Calculated properties

compound	symmetry	method	energy above hull [meV/atom]	density [g/cm³]
SrMg14MnO16	Pmmm	r2SCAN+U	111	3.81